Computed values

Task: estimate the r2SCAN+rVV10 result for SnC2O4 in C2/c.
Answer: ΔHf -1.26 eV atom⁻¹

Task: estimate the r2SCAN result for triclinic Be6Ge2O12Ti in P-1.
Answer: ΔHf -2.67 eV atom⁻¹

Q: What does r2SCAN give for monoclinic AuBa2In2 in C2/m?
A: The real part of the dielectric function at 633 nm is -0.56 and the absorptive part ε2 of the complex permittivity for 633 nm light is 11.

Q: What does r2SCAN give for orthorhombic NpSi in Cmcm?
A: The L* value is 73, the CIELAB red-green coordinate a* is 0.00, the CIE b* is -1 and the metric chroma C*ab is 1.

Task: estimate the r2SCAN result for monoclinic SrY5 in Cm.
Answer: EFG tensor eigenvalue Vzz for Sr 2.33 ×10²¹ V/m², Sr quadrupolar asymmetry parameter ηQ 0.80, magnitude of CQ(Sr) 17.2 MHz and highest Sr NQR frequency 2.72 MHz

Task: estimate the r2SCAN+rVV10 with HSE06 band edges result for Mg on Ga's site in defect chalcopyrite ZnGa2Te4 in I-4 (site 2c at 0 0.5 0.25, in the growth that favours it most).
Answer: formation energy ΔEf with the Fermi level at the center of the bandgap 0.23 eV

Q: What does r2SCAN give for SnNbSe2 in P-6m2?
A: The plasma frequency is 3.74 eV, the square root of the mean-square Fermi velocity is 6.52 ×10⁵ m/s, the bulk resistivity × electron mean free path is 27.6 ×10⁻¹⁶ Ω m², the min. plasma freq. is 1.96 eV, the largest principal plasma frequency is 4.36 eV and the figure of merit ρλ along the optimal transport axis is 21.2 ×10⁻¹⁶ Ω m².

Q: What does r2SCAN give for tetragonal AgLaSn2 in P4/nmm?
A: The mean atomic volume is 26.6 Å^3/atom.

Q: What does evGW@r2SCAN give for orthorhombic Ag2Ba2S4Sc2SeTe in Amm2?
A: The computed band-gap energy is 2.30 eV.

Task: estimate the PBEsol result for rhombohedral Br2ClK in R-3m.
Answer: computed band-gap energy 2.03 eV

Task: estimate the WC result for a neutral vacancy on the Zr sublattice (site 3 of 4) in monoclinic Hf3N8TiZr4 in Cm (48-atom cell, from the pure elements) (remark: doubtful: it includes the strain energy of another functional's geometry).
Answer: defect formation energy 3.39 eV

Task: estimate the HSE06+SOC result for electrons in rhombohedral AuF6Li in R-3 (remark: The electrons are so heavy that they may hop rather than move in bands, which the calculation assumes).
Answer: thermopower at 300 K for a doping level of 1e+18 cm⁻³ -850 uV/K, thermopower at 300 K for a doping level of 1e+19 cm⁻³ -651 uV/K, thermopower at 300 K for a doping level of 1e+20 cm⁻³ -453 uV/K and thermopower at 300 K for a doping level of 1e+21 cm⁻³ -253 uV/K

Q: What does HSE06 on a learned potential's paths give for Ba_i migration in B1 BaO (ion charge: 2, path: the easiest)?
A: The migration energy barrier is 0.16 eV.

Task: estimate the r2SCAN result for tetragonal Ge2HfSb2Zr in P4mm.
Answer: absorption cross section per particle volume (C_abs/V) for a small sphere immersed in water, 400 to 700 nm 9.6 μm²/μm³ and absorption cross section per particle volume (C_abs/V) for a small sphere immersed in water, 700 to 1350 nm 5.4 μm²/μm³

Task: estimate the HSE06 result for a vacancy on the As sublattice in rhombohedral AsLaSeSr in R3m (remark: further charges may be stable).
Answer: (3+/2+) triple donor level above the valence band 0.38 eV, (3+/2+) triple donor level below the conduction band 0.99 eV, (2+/+) double donor level above the valence band 1.26 eV, (2+/+) double donor level below the conduction band 0.11 eV, (+/0) donor level above the valence band 1.35 eV and (+/0) donor level below the conduction band 0.02 eV

Q: What does r2SCAN give for triclinic Au8HfScZn2 in P-1?
A: The lowest optical-branch frequency at the BZ center (negative for an imaginary mode) is 39.99 cm-1.

Task: estimate the r2SCAN result for C on the O site neighboring C on the Al site in α-Al2O3 in R-3c (remark: the host may rearrange around C_Al–C_O(+7); C_Al–C_O(+7) may not be converged; a level of C_Al–C_O may be missing).
Answer: metastable (7+/6+) transition level above the valence band 2.20 eV

Task: estimate the r2SCAN with HSE06 band edges result for Fe on the Sn site in cubic O8SnTe3 in Ia-3 (remark: further charges may be stable).
Answer: photoluminescence linewidth at 300 K for recombination of a conduction-band electron with the defect in charge state +1 0.66 eV

Q: What does r2SCAN+rVV10 give for a monoclinic C13H11CdCl2NO5(001) slab in P21 (H-terminated, with H and CN beneath, from the bulk band edges)?
A: The E_vac − E_VBM is 6.52 eV.

Q: What does r2SCAN give for hexagonal CCaCsFO3 in P-62m?
A: The minimum C–O interatomic distance is 1.29 Å, the minimum Ca–F interatomic distance is 2.27 Å and the minimum Cs–O interatomic distance is 3.09 Å.

Q: What does HSE06 give for Cu2TiF6 in P-31m?
A: The mean atomic volume is 12.4 Å^3/atom.

Q: What does r2SCAN give for orthorhombic Ga3SnY2 in Pmm2?
A: The density of states at the Fermi level is 0.30 per eV per atom.

Task: estimate the r2SCAN result for CsRbNiI5 in Imm2.
Answer: magnetic moment per atom 0.12 μ_B/atom

Task: estimate the PBEsol result for orthorhombic AgAuLaPd in Pmmm (on the lattice of LaRhPdAu).
Answer: computed band-gap energy 0.00 eV